* tetragonal Pb<sub>4</sub>CdS<sub>3</sub>Se<sub>2</sub> (space group I4mm): PBEsol volume of the unit cell (Z = 2) 513.3 Å³, volume per atom 25.67 Å³
* MoO3 (space group Cc): r²SCAN (remark: doubtful) unit-cell volume (16 atoms) 215.2 Å³
* orthorhombic BeAl<sub>2</sub>C<sub>2</sub> (space group Ibca): HSEsol cell volume V (80 atoms) 795.2 Å³
* trigonal Pb<sub>2</sub>CdS<sub>2</sub>Se (space group P3m1): LDA unit cell volume 141.8 Å³, number of formula units Z 1
* Zr3CN2 (space group Immm): PBE volume of the conventional unit cell 149.5 Å³, number of formula units Z 2, volume per atom 12.46 Å³
* tetragonal iridium(IV) selenide (IrSe<sub>2</sub>) (space group P4<sub>2</sub>/mnm): TM volume of the conventional unit cell 122.9 Å³, number of formula units Z 2, volume per atom 20.48 Å³
* monoclinic Y<sub>2</sub>Co<sub>2</sub>H<sub>9</sub> (space group C2/m): r²SCAN unit-cell volume 217.6 Å³, number of atoms in the cell 26
* TlGaTe2 (space group I4/mcm): r²SCAN volume of the conventional unit cell (16 atoms) 508.2 Å³
* tetragonal Pb<sub>2</sub>HfTiO<sub>6</sub> (space group I4/m): MACE-MPA-0 (machine-learned potential) unit cell volume 267.1 Å³, number of atoms in the cell 20
* hcp Pd (space group P63/mmc): PBEsol unit cell volume (2 atoms) 29.21 Å³, volume per atom 14.60 Å³
* In2S2Se (space group Immm): HSE06 volume of the conventional unit cell (Z = 2) 246.5 Å³
* tetragonal Pt<sub>2</sub>Sn (space group I4/mmm): r²SCAN volume of the conventional unit cell 115.6 Å³, number of atoms in the cell 6